With r2SCAN, we obtain for hexagonal Zr$_{6}$AuSb$_{2}$ (space group P$\bar{6}$2m, hexagonal) an elastic stiffness constant C$_{11}$ of 211 GPa, an elastic stiffness constant C$_{12}$ of 89.4 GPa, an elastic stiffness constant C$_{13}$ of 83.9 GPa, an elastic stiffness constant C$_{33}$ of 169 GPa and an elastic stiffness constant C$_{44}$ of 72.1 GPa.
With r2SCAN, we obtain for monoclinic ZrZn$_{11}$Al (space group C2/m, monoclinic) an elastic stiffness constant C$_{11}$ of 149 GPa, an elastic stiffness constant C$_{12}$ of 68.1 GPa, an elastic stiffness constant C$_{13}$ of 75.1 GPa, an elastic stiffness constant C$_{22}$ of 184 GPa, an elastic stiffness constant C$_{23}$ of 73.8 GPa and an elastic stiffness constant C$_{33}$ of 183 GPa.
With r2SCAN, we obtain for monoclinic CaY$_{2}$Co (space group C2/m, monoclinic) an elastic stiffness constant C$_{11}$ of 77.9 GPa, an elastic stiffness constant C$_{12}$ of 20.5 GPa, an elastic stiffness constant C$_{13}$ of 21.2 GPa, an elastic stiffness constant C$_{22}$ of 63.9 GPa, an elastic stiffness constant C$_{23}$ of 19.9 GPa and an elastic stiffness constant C$_{33}$ of 48.5 GPa.
Calculations on Ho3FeB7 (space group Cmcm) with r2SCAN yield an elastic stiffness constant C$_{11}$ of 357 GPa, an elastic stiffness constant C$_{12}$ of 87.1 GPa, an elastic stiffness constant C$_{13}$ of 80.9 GPa, an elastic stiffness constant C$_{22}$ of 344 GPa, an elastic stiffness constant C$_{23}$ of 81.4 GPa and an elastic stiffness constant C$_{33}$ of 392 GPa.
With r²SCAN+U, we obtain for TiVO4 (space group Cmmm) an elastic stiffness constant C$_{11}$ of 513 GPa, an elastic stiffness constant C$_{12}$ of 23.4 GPa, an elastic stiffness constant C$_{13}$ of 187 GPa, an elastic stiffness constant C$_{22}$ of 505 GPa, an elastic stiffness constant C$_{23}$ of 178 GPa and an elastic stiffness constant C$_{33}$ of 480 GPa.
With r2SCAN, we obtain for tetragonal HfVAl$_{6}$ (space group P4/mmm, tetragonal) an elastic stiffness constant C$_{11}$ of 228 GPa, an elastic stiffness constant C$_{12}$ of 92.3 GPa, an elastic stiffness constant C$_{13}$ of 50.1 GPa, an elastic stiffness constant C$_{33}$ of 253 GPa, an elastic stiffness constant C$_{44}$ of 110 GPa and an elastic stiffness constant C$_{66}$ of 144 GPa.
With r2SCAN, we obtain for Ti3RuO8 (space group Immm) an elastic stiffness constant C$_{44}$ of 44.3 GPa, an elastic stiffness constant C$_{55}$ of 127 GPa and an elastic stiffness constant C$_{66}$ of 112 GPa.
With r2SCAN, we obtain for α-Cu(IO$_{3}$)$_{2}$ an elastic stiffness constant C$_{11}$ of 82.4 GPa, an elastic stiffness constant C$_{12}$ of 22.9 GPa, an elastic stiffness constant C$_{13}$ of 33.1 GPa, an elastic stiffness constant C$_{22}$ of 31.0 GPa, an elastic stiffness constant C$_{23}$ of 33.7 GPa and an elastic stiffness constant C$_{33}$ of 92.5 GPa.
With r2SCAN, we obtain for ZnV2O6 (space group Pbcn) an elastic stiffness constant C$_{44}$ of 70.3 GPa, an elastic stiffness constant C$_{55}$ of 90.7 GPa and an elastic stiffness constant C$_{66}$ of 31.5 GPa.
Calculations on InPS4 (space group P21/c) with r²SCAN+rVV10 yield an elastic stiffness constant C$_{46}$ of -2.6 GPa.
With r²SCAN+rVV10, we obtain for triclinic C$_{20}$H$_{14}$CuN$_{10}$O$_{14}$S$_{4}$ (space group P$\bar{1}$, triclinic) an elastic stiffness constant C$_{44}$ of 5.7 GPa, an elastic stiffness constant C$_{55}$ of 15.1 GPa, an elastic stiffness constant C$_{66}$ of 7.1 GPa, an elastic stiffness constant C$_{14}$ of -0.9 GPa, an elastic stiffness constant C$_{15}$ of 0.2 GPa and an elastic stiffness constant C$_{16}$ of -2.0 GPa.
Calculations on orthorhombic ZrPd$_{4}$Pt$_{3}$ (space group Immm, orthorhombic) with r2SCAN yield an elastic stiffness constant C$_{44}$ of 92.6 GPa, an elastic stiffness constant C$_{55}$ of 112 GPa and an elastic stiffness constant C$_{66}$ of 98.3 GPa.
Calculations on tetragonal Th$_{2}$Ga (space group I4/mcm, tetragonal) with r2SCAN yield an elastic stiffness constant C$_{11}$ of 114 GPa, an elastic stiffness constant C$_{12}$ of 54.7 GPa, an elastic stiffness constant C$_{13}$ of 57.2 GPa, an elastic stiffness constant C$_{33}$ of 92.1 GPa, an elastic stiffness constant C$_{44}$ of 40.4 GPa and an elastic stiffness constant C$_{66}$ of 38.0 GPa.
With r²SCAN and HSE06, we obtain for hexagonal Gd$_{3}$CuGeS$_{7}$ (space group P6$_{3}$, hexagonal) an elastic stiffness constant C$_{11}$ of 128 GPa, an elastic stiffness constant C$_{12}$ of 40.7 GPa, an elastic stiffness constant C$_{13}$ of 53.8 GPa, an elastic stiffness constant C$_{33}$ of 77.2 GPa and an elastic stiffness constant C$_{44}$ of 39.4 GPa.
Calculations on rhombohedral Sc$_{4}$Ni$_{3}$Pt (space group R$\bar{3}$m, rhombohedral) with r2SCAN yield an elastic stiffness constant C$_{11}$ of 190 GPa, an elastic stiffness constant C$_{12}$ of 94.9 GPa, an elastic stiffness constant C$_{13}$ of 89.2 GPa, an elastic stiffness constant C$_{33}$ of 193 GPa, an elastic stiffness constant C$_{44}$ of 45.3 GPa and an elastic stiffness constant C$_{14}$ of -4.5 GPa.
With r2SCAN, we obtain for orthorhombic Ba$_{2}$LaInO$_{5}$ (space group Cmc2$_{1}$, orthorhombic) an elastic stiffness constant C$_{44}$ of 42.8 GPa, an elastic stiffness constant C$_{55}$ of 28.4 GPa and an elastic stiffness constant C$_{66}$ of 43.5 GPa.